r2SCAN gives Ni4SnAs3 (Imm2) a colour CIELAB (L*) of 79, a colour CIELAB (a*) of 0.00, a colour CIELAB (b*) of 15 and a colour CIELAB (C*) of 15.

r2SCAN gives Ca6In5Ge (Cmmm) a colour CIELAB (L*) of 82, a colour CIELAB (a*) of 5, a colour CIELAB (b*) of 6 and a colour CIELAB (C*) of 8.

r2SCAN predicts that La2MgCSb (P4/mmm, No. 123) has a colour CIELAB (L*) of 66, a colour CIELAB (a*) of -3, a colour CIELAB (b*) of -3 and a colour CIELAB (C*) of 4.

r2SCAN+rVV10 gives Ag2SeBr5 (Cmcm) a colour CIELAB (L*) of 60, a colour CIELAB (a*) of 8, a colour CIELAB (b*) of -3 and a colour CIELAB (C*) of 9.

r2SCAN predicts that Y2Ir3AuGe4 (P-4m2, No. 115) has a colour CIELAB (L*) of 72, a colour CIELAB (a*) of 6, a colour CIELAB (b*) of 9 and a colour CIELAB (C*) of 11.

r2SCAN gives Zr2NbGa (P4/mmm, No. 123) a colour CIELAB (L*) of 77, a colour CIELAB (a*) of 3, a colour CIELAB (b*) of -3 and a colour CIELAB (C*) of 5.

r2SCAN predicts that LaNiIrGe2 (I-4m2, No. 119) has a colour CIELAB (L*) of 73, a colour CIELAB (a*) of 1, a colour CIELAB (b*) of -2 and a colour CIELAB (C*) of 3.

r2SCAN gives Sc8PSe3S3 (R-3m, No. 166) a colour CIELAB (L*) of 72, a colour CIELAB (a*) of 1, a colour CIELAB (b*) of 32 and a colour CIELAB (C*) of 32.

r2SCAN+rVV10 predicts that La6GeSe5 (C2/m) has a colour CIELAB (L*) of 57, a colour CIELAB (a*) of -1, a colour CIELAB (b*) of 7 and a colour CIELAB (C*) of 7.

r2SCAN gives Y2ScAg (Imm2) a colour CIELAB (L*) of 77, a colour CIELAB (a*) of -5, a colour CIELAB (b*) of 2 and a colour CIELAB (C*) of 5.

r2SCAN predicts that Ca2Pd3AuGa4 (P-4m2, No. 115) has a colour CIELAB (L*) of 89, a colour CIELAB (a*) of -1, a colour CIELAB (b*) of 8 and a colour CIELAB (C*) of 8.

r2SCAN predicts that YInAl2 (P4/mmm, No. 123) has a colour CIELAB (L*) of 86, a colour CIELAB (a*) of -4, a colour CIELAB (b*) of 0.00 and a colour CIELAB (C*) of 4.

r2SCAN gives Pd5InAl2 (I4/mmm, No. 139) a colour CIELAB (L*) of 81, a colour CIELAB (a*) of 0.00, a colour CIELAB (b*) of 12 and a colour CIELAB (C*) of 12.

r2SCAN gives SrPd2Al2 (P4/nmm, No. 129) a colour CIELAB (L*) of 88, a colour CIELAB (a*) of -5, a colour CIELAB (b*) of 9 and a colour CIELAB (C*) of 11.

r2SCAN predicts that ErPdAs (Pnma, No. 62) has a colour CIELAB (L*) of 74, a colour CIELAB (a*) of -1, a colour CIELAB (b*) of 3 and a colour CIELAB (C*) of 3.

r2SCAN predicts that Pd2VAl (P4/mmm) has a colour CIELAB (L*) of 81, a colour CIELAB (a*) of -2, a colour CIELAB (b*) of 3 and a colour CIELAB (C*) of 4.

r2SCAN predicts that CrCo2InC (P4/mmm, No. 123) has a colour CIELAB (L*) of 74, a colour CIELAB (a*) of -1, a colour CIELAB (b*) of 7 and a colour CIELAB (C*) of 7.

r2SCAN gives CaMg7 (P-6m2, No. 187) a colour CIELAB (L*) of 96, a colour CIELAB (a*) of -1, a colour CIELAB (b*) of 3 and a colour CIELAB (C*) of 3.

r2SCAN gives Co2C (dicobalt carbide) (Pnnm, No. 58) a colour CIELAB (L*) of 76, a colour CIELAB (a*) of -1, a colour CIELAB (b*) of 2 and a colour CIELAB (C*) of 2.

r2SCAN predicts that TiCu2Si2 (I4/mmm) has a colour CIELAB (L*) of 77, a colour CIELAB (a*) of 4, a colour CIELAB (b*) of -1 and a colour CIELAB (C*) of 5.

r2SCAN+rVV10 predicts that Ca4Pt3Bi8 (P-4m2, No. 115) has a colour CIELAB (L*) of 85, a colour CIELAB (a*) of -1, a colour CIELAB (b*) of 18 and a colour CIELAB (C*) of 18.

r2SCAN gives CaLa2Cu3 (P4/mmm) a colour CIELAB (L*) of 76, a colour CIELAB (a*) of -5, a colour CIELAB (b*) of 1 and a colour CIELAB (C*) of 5.

r2SCAN gives La2Ir3PdSb4 (P-4m2, No. 115) a colour CIELAB (L*) of 69, a colour CIELAB (a*) of -1, a colour CIELAB (b*) of 1 and a colour CIELAB (C*) of 1.

r2SCAN predicts that MgAu2ZnGa (P3m1) has a colour CIELAB (L*) of 79, a colour CIELAB (a*) of 3, a colour CIELAB (b*) of -5 and a colour CIELAB (C*) of 5.

r2SCAN predicts that La2Pt4Zn5 (Fmmm, No. 69) has a colour CIELAB (L*) of 75, a colour CIELAB (a*) of 6, a colour CIELAB (b*) of 1 and a colour CIELAB (C*) of 6.

r2SCAN predicts that Sc4Rh3Al16 (P4/mmm, No. 123) has a colour CIELAB (L*) of 79, a colour CIELAB (a*) of -1, a colour CIELAB (b*) of 3 and a colour CIELAB (C*) of 3.

r2SCAN predicts that Fe2CoB2 (Immm, No. 71) has a colour CIELAB (L*) of 79, a colour CIELAB (a*) of 1, a colour CIELAB (b*) of 4 and a colour CIELAB (C*) of 4.

r2SCAN gives BaSrCuSi3 (Fmmm, No. 69) a colour CIELAB (L*) of 69, a colour CIELAB (a*) of -4, a colour CIELAB (b*) of -2 and a colour CIELAB (C*) of 4.

r2SCAN predicts that Pt5As (C2/m, No. 12) has a colour CIELAB (L*) of 82, a colour CIELAB (a*) of 1, a colour CIELAB (b*) of 4 and a colour CIELAB (C*) of 4.

r2SCAN predicts that Pu3Co (Cmcm) has a colour CIELAB (L*) of 82, a colour CIELAB (a*) of 1, a colour CIELAB (b*) of 2 and a colour CIELAB (C*) of 2.

r2SCAN predicts that PaPuGa6 (P-6m2) has a colour CIELAB (L*) of 81, a colour CIELAB (a*) of 1, a colour CIELAB (b*) of 4 and a colour CIELAB (C*) of 4.

r2SCAN gives La2PtAu3 (Pmm2, No. 25) a colour CIELAB (L*) of 68, a colour CIELAB (a*) of 9, a colour CIELAB (b*) of -5 and a colour CIELAB (C*) of 11.